Computed values

When Au (001) bonded to rock salt-type KBr (001) is calculated with r2SCAN+rVV10 (remark: this method failed a lab check: a work of adhesion's change between two substrates), the work of separation is 0.450 J/m², the work of adhesion (at most twice the metal's surface energy) is 0.447 J/m² and the contact angle is 133 degrees. When ZnPSe3 (R-3) is calculated with rVV10, the volume is 23.6 Å³/atom.